r2SCAN predicts that ZnCdHg3STe4 (space group #8) has a unit-cell volume of 1280 Å³, a number of formula units Z of 4 and a volume per atom of 31.99 Å³. r2SCAN-L gives Ga7P2As3Sb2 (space group #8) a unit-cell volume of 665.9 Å³, a number of formula units Z of 2 and a volume per atom of 23.78 Å³. r2SCAN+U gives Ag6V2F9 (space group #15) a unit cell volume (68 atoms) of 954.0 Å³ and a volume per atom of 14.03 Å³. optB86b-vdW predicts that ilmenite-type potassium metaantimonate has a unit-cell volume (hexagonal axes, Z = 6) of 467.1 Å³. PBE gives Ca2Cd3Si (space group #166) a volume of the conventional unit cell (hexagonal axes) of 433.9 Å³ and a number of atoms in the cell of 18. r2SCAN+rVV10 predicts that Hf2WO7 (space group P1) has a unit-cell volume of 949.6 Å³ and a number of atoms in the cell of 80. r2SCAN predicts that Pt3Cd2Ga (space group #166) has a unit cell volume (hexagonal axes, Z = 3) of 308.2 Å³ and a volume per atom of 17.12 Å³. PET-OMAD-S (machine-learned potential) gives CsSrBr3 (cesium strontium bromide) (space group #62) a unit cell volume of 788.7 Å³ and a number of formula units Z of 4. r2SCAN+D4 gives antifluorite cuprous telluride a cell volume of 225.5 Å³, a number of formula units Z of 4 and a volume per atom of 18.79 Å³. PBE gives cubic perovskite lanthanum titanium trioxide a volume of the conventional unit cell (Z = 1) of 61.87 Å³. r2SCAN gives TaV4Mo5 (space group #123) a cell volume V (10 atoms) of 147.8 Å³. PBEsol predicts that Mg3PtAl3Si2 (space group #189) has a volume of the unit cell (Z = 1) of 153.6 Å³. AM05 gives Rh2AgZn3 (space group #123) a cell volume V (6 atoms) of 82.52 Å³. MACE-MPA-0 (machine-learned potential) predicts that TaIrRhAl (space group #160) has a unit cell volume (hexagonal axes) of 179.8 Å³, a number of formula units Z of 3 and a volume per atom of 14.98 Å³. revTPSS predicts that TiCoCuIr (space group #216) has a unit cell volume of 206.3 Å³ and a number of formula units Z of 4. SevenNet-l3i5 (machine-learned potential) predicts that Sc3InO6 (space group #164) has a unit cell volume (10 atoms) of 129.2 Å³.